First-principles data

Compound; Space group; Theory; E_g (QSGW with vertex corrections) [eV]; Smallest direct gap in vertex-corrected quasiparticle self-consistent GW [eV]
MgCdO2; R-3m; QSGW with the vertex; 4.08; 4.63